Calculated properties

Calculations on monoclinic Ba2HO6TiY [Cm, #8] with r2SCAN yield a unit-cell volume of 301.6 Å³ and a number of atoms in the cell of 22.